DFT results

With r2SCAN, we obtain for Y4HfN5 [I4] a ρλ figure of merit along the worst transport axis of 26.6 ×10⁻¹⁶ Ω m².